DFT results

Q: What does rev-vdW-DF2 give for a neutral O vacancy in RuO2 (P42/mnm) (24-atom cell)?
A: The density of states within about 0.4 eV of the Fermi level is 0.709 states/eV per atom.

Task: estimate the r2SCAN result for Zr$_{2}$Nb$_{3}$CrN$_{6}$ (P3m1) (ferromagnetic configuration).
Answer: density of states within about 0.4 eV of the Fermi level 0.390 states/eV per atom, spin polarisation near the Fermi level -1.64 % and largest spin moment on one atom 2.505 μB